ZrPtGe<sub>2</sub>Si<sub>2</sub> (space group C2) | DFT-PBEsol | unit cell volume (12 atoms): 193.8 Å³ | volume per atom: 16.15 Å³
YGaBr<sub>6</sub> (space group Fm-3m) | DFT (LDA) | unit cell volume: 1134 Å³ | number of formula units Z: 4 | volume per atom: 35.44 Å³
FeTeBr (space group R3m) | r2SCAN+rVV10 (remark: not the ground state; doubtful: it relaxed to a cell whose proportions differ from the given one's by over 8%) | unit cell volume (hexagonal axes, 9 atoms): 230.0 Å³
CdZn3S4 (space group Pm) | revPBE+D3 | unit cell volume: 167.5 Å³ | number of formula units Z: 1 | volume per atom: 20.94 Å³
Bi2O2ClF (space group P21/m) | r2SCAN+rVV10 | unit cell volume (Z = 2): 203.4 Å³ | volume per atom: 16.95 Å³
GeC<sub>3</sub> (space group P-4m2) | DFT (LDA) | unit cell volume (Z = 1): 33.03 Å³ | volume per atom: 8.258 Å³
ordered W<sub>0.75</sub>Mo<sub>0.25</sub> (space group Pm-3n) | revTPSS | unit cell volume: 127.9 Å³ | number of atoms in the cell: 8 | volume per atom: 15.99 Å³
rock-salt VC | DFT (LDA) | unit cell volume: 68.30 Å³ | number of atoms in the cell: 8
MgMo<sub>2</sub>N<sub>4</sub>H<sub>2</sub> (space group P-3m1) | r2SCAN+rVV10 | unit cell volume: 78.30 Å³ | number of atoms in the cell: 9 | volume per atom: 8.700 Å³
Sc<sub>2</sub>AlIn<sub>3</sub>N<sub>6</sub> (space group P1) | MACE-MPA-0 (machine-learned potential) | unit cell volume (Z = 1): 174.6 Å³ | volume per atom: 14.55 Å³
TiMn<sub>2</sub>Pt<sub>4</sub>Ga (space group Cmmm) | DFT-PBE | unit cell volume: 239.0 Å³ | number of atoms in the cell: 16 | volume per atom: 14.94 Å³
CaGeOTeS (space group P2<sub>1</sub>2<sub>1</sub>2<sub>1</sub>) | HSE06+D3 | unit cell volume: 437.2 Å³ | number of formula units Z: 4